Calculations on Fr$_2$Rh$_3$O$_4$ (Fmmm) with r2SCAN meta-GGA yield an average Fr Bader charge of 0.85 e, an average Rh Bader charge of 0.76 e and an average O Bader charge of -0.99 e.
With r²SCAN+rVV10, we obtain for C$_{13}$H$_{13}$ClN$_2$O$_3$ (P2$_1$) an average C Bader charge of 0.30 e, an average H Bader charge of 0.22 e, an average O Bader charge of -1.26 e, an average N Bader charge of -1.37 e and an average Cl Bader charge of -0.27 e.
Calculations on RbAuTe4 (C2/c) with r²SCAN+rVV10 yield an average Rb Bader charge of 0.81 e, an average Au Bader charge of -0.29 e and an average Te Bader charge of -0.13 e.
With r2SCAN meta-GGA, we obtain for YRh$_4$In$_6$ (I-42m) an average Y Bader charge of 1.71 e, an average Rh Bader charge of -0.97 e and an average In Bader charge of 0.36 e.
Calculations on Zr$_7$As$_4$ (C2/m) with r2SCAN meta-GGA yield an average Zr Bader charge of 1.05 e and an average As Bader charge of -1.84 e.
With r²SCAN+rVV10, we obtain for C4H7CdIN2OS2 (P21/c) an average I Bader charge of -0.51 e.
With r2SCAN meta-GGA, we obtain for FeBeSi (Fdd2) an average Fe Bader charge of -1.17 e, an average Be Bader charge of 1.56 e and an average Si Bader charge of -0.39 e.
Calculations on HfZr$_2$InB (P4/mmm) with r2SCAN meta-GGA yield an average Hf Bader charge of 1.27 e, an average Zr Bader charge of 1.35 e, an average In Bader charge of -1.55 e and an average B Bader charge of -2.42 e.
With r2SCAN meta-GGA, we obtain for ZrIr (P2$_1$/m) an average Zr Bader charge of 1.70 e and an average Ir Bader charge of -1.70 e.
Calculations on Ag$_7$MnF$_{12}$ (P-1) with r²SCAN+U yield an average Ag Bader charge of 0.86 e, an average Mn Bader charge of 2.23 e and an average F Bader charge of -0.69 e.
With r2SCAN meta-GGA, we obtain for Ti$_4$VIr$_3$ (Pmmm) an average Ti Bader charge of 1.34 e, an average V Bader charge of -0.03 e and an average Ir Bader charge of -1.77 e.
Calculations on TiCo5Ga2 (I4/mmm) with r2SCAN meta-GGA yield an average Ti Bader charge of 1.38 e, an average Co Bader charge of -0.34 e and an average Ga Bader charge of 0.16 e.